Calculated properties

Calculations on rhombohedral Sr2Pd6ZnB in R-3m with r²SCAN yield an energy above hull of 33 meV/atom, a cohesive energy of 4.17 eV/atom, a states at Fermi level of 0.28 per eV per atom, an unenhanced Sommerfeld coefficient of 6.7 mJ/(mol K²) and a density of 7.98 g/cm³. Calculations on monoclinic ordered Ta2.5Nb0.5Ru2 in C2/m with r²SCAN yield an energy above hull of 55 meV/atom, a cohesive energy of 7.47 eV/atom, a states at Fermi level of 0.70 per eV per atom, an unenhanced Sommerfeld coefficient of 8.30 mJ/(mol K²), a density of 14.49 g/cm³ and a formation energy with spin-orbit coupling of -0.343 eV/atom. With r²SCAN, we obtain for monoclinic Sc4Sb2AsTe in P2/m an energy above hull of 47 meV/atom, a cohesive energy of 4.58 eV/atom, a states at Fermi level of 0.29 per eV per atom, an unenhanced Sommerfeld coefficient of 5.36 mJ/(mol K²), a density of 5.38 g/cm³ and a formation energy with spin-orbit coupling of -1.286 eV/atom. With r²SCAN, we obtain for monoclinic Fe3Co in P2/m an energy above hull of 29 meV/atom, a cohesive energy of 4.78 eV/atom, a states at Fermi level of 0.33 per eV per atom, an unenhanced Sommerfeld coefficient of 3.08 mJ/(mol K²) and a density of 8.20 g/cm³. With r²SCAN, we obtain for CsRuIrAs2 in I-4m2 an energy above hull of 0.0 meV/atom, a cohesive energy of 4.55 eV/atom, a states at Fermi level of 0.22 per eV per atom, an unenhanced Sommerfeld coefficient of 2.60 mJ/(mol K²), a density of 7.86 g/cm³ and a formation energy with spin-orbit coupling of -0.574 eV/atom. With r²SCAN, we obtain for tetragonal BaAuInAl2 in I4mm an energy above hull of 41 meV/atom, a cohesive energy of 3.55 eV/atom, a states at Fermi level of 0.38 per eV per atom, an unenhanced Sommerfeld coefficient of 4.50 mJ/(mol K²), a density of 6.82 g/cm³ and a formation energy with spin-orbit coupling of -0.561 eV/atom. With r²SCAN, we obtain for Na2SrInF8 in Pmmm an energy above hull of 82 meV/atom, a cohesive energy of 4.05 eV/atom, a states at Fermi level of 0.33 per eV per atom, an unenhanced Sommerfeld coefficient of 9.4 mJ/(mol K²) and a density of 4.10 g/cm³. Calculations on hexagonal YPd3 in P6_3/mmc with r²SCAN yield an energy above hull of 27 meV/atom, a cohesive energy of 4.96 eV/atom, a states at Fermi level of 0.28 per eV per atom, an unenhanced Sommerfeld coefficient of 2.60 mJ/(mol K²) and a density of 9.78 g/cm³. When YPd3 (Pm-3m) is measured, the Sommerfeld coefficient is 3.5 mJ/(mol K²).